Simulation summary

| Formula | Symmetry | System | Functional | Remark | Result | experiment |
|---|---|---|---|---|---|---|
| Cs2NaBiBr6 | Fm-3m, No. 225 | - | r2SCAN+rVV10 | - | mass density 4.46 g/cm³; ΔE vs. competing phases 8 meV atom⁻¹; cohesive energy of the solid 2.97 eV per atom | - |
| Hf2Sn2SSe7 | P3m1, No. 156 | - | HSE06 hybrid DFT | - | calculated direct band gap 1.599 eV | - |
| Al2GeS | I-42d | (110) surface, ending in Al2GeS over Al2GeS | r2SCAN meta-GGA | - | surface energy γ 0.78 J/m2 | - |
| Fe3PtSb8 | P2/m | - | r2SCAN meta-GGA | - | mass density 8.52 g/cm³; ΔE vs. competing phases 71 meV atom⁻¹; cohesive energy of the solid 3.40 eV per atom; Fermi-level density of states 0.22 per eV per atom | - |
| NiAg2 | I4/mmm | - | HSEsol | - | lowest Γ-point phonon frequency excluding acoustic modes (imaginary reported as negative) 113.8 cm-1 | - |
| Mg2In2Se5 | P-3m1, No. 164 | - | r2SCAN+rVV10 | - | a-axis lattice thermal conductivity at 300 K (r2SCAN, phonon BTE) 4.84 W/m-K; lattice thermal conductivity along the b axis at 300 K (BTE, r2SCAN) 4.84 W/m-K; κL,c(300 K) from DFT (r2SCAN) + phonon BTE 0.93 W/m-K; Λ50 at 300 K (phonon BTE, r2SCAN) 31.4 nm; directionally averaged lattice thermal conductivity κl at 300 K for a monoisotopic composition (Peierls–Boltzmann equation, r2SCAN) 3.58 W/m-K; four-phonon (4ph) share of scattering among the phonons responsible for heat transport at 300 K from the Peierls–Boltzmann equation in r2SCAN 13.7 % | - |
| CsRhCdH6 | P312, No. 149 | - | r2SCAN meta-GGA | - | formation enthalpy -0.23 eV per atom | - |
| Zr3O3N2 | Cmcm | - | r2SCAN meta-GGA | - | K0 184 GPa | - |
| C16H15FN2O4 | P-1, No. 2 | - | r2SCAN+rVV10 shifted to the HSE06 gap | - | refractive index n at 37° from [100] (λ = 589 nm) 1.63; index of refraction at 589 nm along a principal axis tilted 32° from b 1.68; refractive index n for 589 nm light polarised at 35° to the c axis 1.84 | - |
| Tl3Y2BiS6 | C2/m, No. 12 | - | r2SCAN+rVV10 shifted to the HSE06 gap | - | calculated absorption onset energy minus bandgap 0.89 eV; direct-transition absorption onset at α = 10 × 10⁴ cm⁻¹ 2.81 eV; direct absorption coefficient at 589 nm 0.00 per μm; maximum theoretical PV efficiency for a 0.5-micrometer-thick absorber (direct absorption only) 7.9 % | - |
| Na2Y2ZrSe6 | C2/m, No. 12 | - | r2SCAN+rVV10 shifted to the HSE06 gap | - | long-wavelength refractive index 2.51; high-frequency dielectric constant ε∞ 6.30; RI at 589 nm 2.79; long-wavelength Δn 0.225; refractive-index anisotropy at 589 nm 0.354; direct-transition absorption onset at α = 1 × 10⁴ cm⁻¹ 2.80 eV | - |
| TeCl4 | C2/c, No. 15 | - | HSE06 hybrid DFT | it relaxed far from the starting structure | formation enthalpy -0.63 eV per atom | formation enthalpy = -323.84 kJ/mol (298 K) |
| WFe2Pt3 | P4/mmm, No. 123 | - | r2SCAN meta-GGA | - | plasma energy 4.81 eV; RMS Fermi velocity 5.21 ×10⁵ m/s; electrical resistivity times electron MFP 11.9 ×10⁻¹⁶ Ω m²; lowest Drude plasma frequency 2.18 eV; plasma frequency along the direction where it is highest 5.69 eV; product of resistivity and electron mean free path along the most favourable axis 8.55 ×10⁻¹⁶ Ω m² | - |
| CaNiPt3O8 | R-3m, No. 166 | T/K = 600 | r2SCAN+U | - | v_median of heat carriers along the axis of largest κ 2.9 km/s; median relaxation time of heat-carrying phonons along the highest-κ direction 11 ps | - |
| La2Rh2Ga | C2/c, No. 15 | - | r2SCAN meta-GGA | - | reflectivity (450 nm) 51 %; reflectivity (550 nm) 50 %; reflectivity (633 nm) 53 %; reflectivity (650 nm) 54 % | - |
| RbLu2CuSeS3 | Cmcm, No. 63 | - | HSE06 hybrid DFT | - | calculated smallest direct band-gap energy Eg,dir 1.95 eV; calculated Eg^SOC 1.81 eV | - |